First-principles data

intermetallic CoFe [P2$_1$/m, #11] by PBE => net moment per formula unit 4.44 μB
Ru2Cu [P-6m2] by rSCAN => net moment per formula unit 0.49 μB
Cs$_2$TaI$_2$Br$_4$ [I4/mmm, #139] by r2SCAN+rVV10 => net moment per formula unit 1.00 μB
zirconium carbide (Zr$_9$C) [P6$_3$/mmc, #194] by r2SCAN => net moment per formula unit 0.00 μB
Ba3AuO4 [Pmma] by r2SCAN+rVV10 => net moment per formula unit 0.00 μB
intermetallic LaTh [P4/mmm, #123] by r2SCAN+rVV10 => net moment per formula unit 0.00 μB
cerium yttrium iridium boride (CeYIr$_6$B$_4$) [P6/mmm, #191] by r2SCAN (remark: another spin order may be lower) => net moment per formula unit 0.52 μB
cerium copper ruthenium silicide (Ce$_2$CuRuSi$_2$) [P$\bar{4}$m2, #115] by PBEsol (remark: another spin order may be lower) => net moment per formula unit 1.18 μB
sodium cadmium tin sulfide (Na$_2$CdSnS$_4$) [I$\bar{4}$, #82] by r2SCAN+rVV10 => net moment per formula unit 0.00 μB
H$_8$Co$_3$P$_2$O$_{12}$ [P2$_1$/c, #14] by r2SCAN+rVV10 (remark: another spin order may be lower) => net moment per formula unit 9.0 μB
intermetallic MnFe$_5$Ga$_4$ [P4/mmm, #123] by HSE06 (remark: another spin order may be lower) => net moment per formula unit 13.69 μB
MgS$_2$O$_3$ [Pnma, #62] by r2SCAN => net moment per formula unit 0.00 μB
lithium ruthenium boride (LiRu$_{15}$B$_{24}$) [P3m1, #156] by r2SCAN => net moment per formula unit 0.00 μB
AlB2-type ZrB2 [P6/mmm] by r2SCAN+rVV10 => net moment per formula unit 0.00 μB
gold gallium chloride (AuGaCl$_4$) [Cmcm, #63] by r2SCAN+rVV10 => net moment per formula unit 0.00 μB
intermetallic Gd$_7$Rh$_3$ [P6$_3$mc, #186] by r2SCAN => net moment per formula unit 53.64 μB
ZnBe2Te3 [Imm2] by r2SCAN+rVV10 => net moment per formula unit 0.00 μB
Na$_2$Li$_2$B$_2$O$_5$ [Cmcm, #63] by r2SCAN => net moment per formula unit 0.00 μB
rubidium gadolinium sulfide (RbGdS$_2$) [R$\bar{3}$m, #166] by PBE => net moment per formula unit 0.00 μB
radium barium platinum phosphide (RaBaPt$_2$P$_2$) [P2$_1$, #4] by r2SCAN => net moment per formula unit 0.00 μB
gamma-copper monobromide by r2SCAN+rVV10 => net moment per formula unit 0.00 μB
CaScSiB$_7$ [Pmc2$_1$, #26] by r2SCAN => net moment per formula unit 0.00 μB
CoPdNi2 [R-3m] by vdW-DF-cx (remark: another spin order may be lower) => net moment per formula unit 3.18 μB
manganese hafnium nitride (MnHfN) [P2$_1$/m, #11] by r2SCAN => net moment per formula unit 0.00 μB
Ca3In2P4 [C2/c] by r2SCAN => net moment per formula unit 0.00 μB
DyTlSeTe [R3m, #160] by PBE (remark: another spin order may be lower) => net moment per formula unit 4.83 μB
intermetallic MnSn [P6/mmm, #191] by r2SCAN (remark: other calculations of this phase find no net moment) => net moment per formula unit 2.50 μB
Zn$_4$As$_2$Se [P3m1, #156] by r2SCAN+rVV10 => net moment per formula unit 0.00 μB
intermetallic BaBi$_3$ [P6$_3$/mmc, #194] by r2SCAN => net moment per formula unit 0.00 μB
intermetallic BaLa$_3$Ga$_4$ [Pmmn, #59] by r2SCAN+rVV10 => net moment per formula unit 0.00 μB
Rb2PaHfTe6 [Fm-3m] by r2SCAN+rVV10 => net moment per formula unit 0.00 μB
thallium mercury tin selenide (Tl$_2$HgSnSe$_4$) [I$\bar{4}$2m, #121] by HSE06 => net moment per formula unit 0.00 μB